Simulation summary

ScCoNi2Ga4 intermetallic (space group R-3m) was studied in r²SCAN, where its Weiss temperature θW equals 108 K. Within r2SCAN+rVV10, P63/mmc Mg(0001) on P-4m2 Si3Ge(112) [diamond structure (110)] is found to have a d_min (film–substrate) of 2.64 angstrom and an interfacial dipole shift of -0.896 eV. Bi2RhS4Cl (space group C2/m) was studied in r2SCAN+rVV10, where its distance to the convex hull equals 36 meV/atom, its cohesive energy equals 3.69 eV/atom, its density equals 6.42 g/cm^3 and its energy of formation including the spin-orbit interaction equals -0.551 eV/atom. Within r²SCAN, the (11-20) surface of SrCuBi (space group P63/mmc) (9.2 Å film) is found to have a nearest-neighbor distance averaged over all atoms of 2.808 angstrom, a film thickness (nucleus to nucleus) of 7.276 angstrom and a minimum interatomic distance of 2.564 angstrom. Ba3Zn3(TeO6)(PO4)2 (space group P321) was studied in r²SCAN (remark: signs depend on the cell's orientation), where its lattice-mediated part of the Pockels coefficient r11 equals 0.52 pm/V and its lattice-mediated part of the Pockels coefficient r41 equals -0.45 pm/V. Within r²SCAN, HfZr3Al8 intermetallic (space group P3m1) is found to have a Hf-site Vzz of -3.05 ×10²¹ V/m², an EFG asymmetry parameter η at the Hf site of 0.00, a magnitude of the Hf quadrupole coupling constant of 249 MHz and a highest-frequency Hf NQR line of 53.3 MHz. the ytterbium cobalt oxide YbCo2O4 (space group P2/m) was studied in PET-OMat-S (machine-learned potential), where its bulk modulus equals 137 GPa. Within r2SCAN+rVV10, the nickel cobalt telluride NiCoTe4 (space group C2/m) is found to have a total DOS at the Fermi energy calculated with SOC of 0.33 per eV per atom. Within r²SCAN, the strontium calcium ruthenium oxide Sr2CaRuO6 (space group I4/m) (remark: has imaginary modes) is found to have a min. phonon freq. (imag. as negative) of -18 cm^-1. Within optB88-vdW, the scandium silver fluoride Sc2AgF8 (space group C2/m) is found to have a calculated bandgap energy of 0.00 eV. Within LDA, AlPSiS (space group P3m1) (remark: doubtful: it includes the strain energy of another functional's geometry) is found to have an E_f of -0.57 eV/atom. Within r2SCAN+rVV10, K5SbO4Br2 (space group Amm2) is found to have an E_f of -1.77 eV/atom. LiF (100)/Si (100) was studied in r2SCAN+rVV10, where its work of separation equals 0.263 J m⁻², its d_min (film–substrate) equals 2.85 angstrom and its interfacial dipole shift equals -1.06 eV. HfZrMoN3 (space group P-6m2) was studied in PBEsol+DMFT, where its calculated bandgap energy equals 0.00 eV. Bi2Se3 (space group C2/m) was studied in r2SCAN + SOC (remark: The undoped crystal's own electrons and holes change the coefficient by 10 μV/K or more up to 10¹⁹ per cm³ at 600 K and up to 10²⁰ at 900 K, and the second set's often at heavier doping and lower temperature too. Those values, of which some even have their sign reversed, hang on the gap, and on giving electrons and holes the same relaxation time. r2SCAN usually makes a gap too narrow. HSE06 gives these bands a gap of 0.57 eV), where its Seebeck coefficient S of the undoped material in its most conductive direction at 300 K equals -545 uV/K, its Seebeck coefficient S of the undoped material in its most conductive direction at 600 K equals -247 uV/K, its Seebeck coefficient S of the undoped material in its most conductive direction at 900 K equals -138 uV/K, its S (undoped, second-best conducting axis, 300 K) equals -310 uV/K, its S (undoped, second-best conducting axis, 600 K) equals -212 uV/K and its S (undoped, second-best conducting axis, 900 K) equals -179 uV/K. Within r2SCAN+rVV10, Cs2NbSeS2 (space group C2/m) is found to have an electron DOS mass mde of 1.8 m0, an effective density of states in the conduction band at 300 K of 6.1e+19 per cm³, an energy separation to the next conduction band of 0.43 eV, a hole mass of 3.4 m0, a density of states effective mass of holes of 6.0 m0 and a Nv at 300 K of 3.7e+20 per cm³. Mg5Al2Sn (space group I4/mcm) was studied in r²SCAN, where its E_f equals 0.01 eV/atom. B2AsSb (space group R3m) (+3% uniaxial strain along [1-100]) was studied in SOGGA, where its strain energy Es equals 10.21 meV/atom and its uniaxial stress (tension positive) equals 6.924 GPa. Within r²SCAN, VWNi2 intermetallic (space group P2_1/m) is found to have an E_f of -0.12 eV/atom. Within r²SCAN, the samarium platinum germanide SmPtGe (space group Pnma) is found to have a worst-axis resistivity scaling figure of merit ρ0 × λ of 26.9 ×10⁻¹⁶ Ω m². Within r²SCAN, Ca4La2As3O2 (space group I4/mmm) is found to have a colour parameter L* of 59, an a* (CIELAB colour) of -3, a CIELAB b* of -5 and a CIE 1976 a,b chroma of 6. PtVO4 (space group I41md) (at 600 K) was studied in r²SCAN, where its frequency ω at which the normalized cumulative κL of 100 nm grains reaches 50% equals 100 cm^-1 and its frequency ω at which the normalized cumulative κL of 100 nm grains reaches 90% equals 222 cm^-1. the potassium copper nickel fluoride K2CuNiF6 (space group P4/mmm) was studied in HSE06, where its largest unsigned sphere-projected magnetic moment among nickel sites equals 1.76 μB and its largest unsigned sphere-projected magnetic moment among copper sites equals 0.85 μB. Within r²SCAN, Pd2Pt5Zn (space group I4/mmm) is found to have a bulk modulus of 231 GPa.